Computed values

Sr2IBr3 (space group R-3m) | r2SCAN+rVV10 | electron density of states mass: 0.53 m_e | effective density of conduction states at 300 K: 9.6e+18 per cm³ | distance to the next conduction band: 0.16 eV | hole mass: 1.2 m_e | hole density of states mass: 1.2 m_e | effective density of valence states at 300 K: 3.3e+19 per cm³
TaMoPt$_8$ intermetallic (space group Cmmm) | PET-OMAD-S (machine-learned potential) | lowest optical phonon at the zone centre (negative if imaginary): 58.28 cm⁻¹
FeMoO4F (space group P4/nmm) | r2SCAN+U | distance to the next valence band of its spin: 0.17 eV
Sr4CoHfO8 (space group Cmmm) | r2SCAN+U | density: 6.19 g/cm³
RbTlPb$_2$Cl$_6$ (rubidium thallium lead chloride) (space group R3) | DFT (r2SCAN) | lowest optical phonon at the zone centre (negative if imaginary): 38.35 cm⁻¹
Mg$_4$Sb$_5$As$_3$ (space group P1) | hybrid DFT (HSE06) | theoretical band gap: 1.35 eV
Co$_2$IrPt intermetallic (space group R$\bar{3}$m) | DFT (r2SCAN) | states at Fermi level with spin-orbit coupling: 1.02 per eV per atom | cohesive energy with spin-orbit coupling: 5.20 eV/atom
CoPt$_3$ intermetallic (space group C2/m) | DFT (r2SCAN) | lowest optical phonon at the zone centre (negative if imaginary): 86.87 cm⁻¹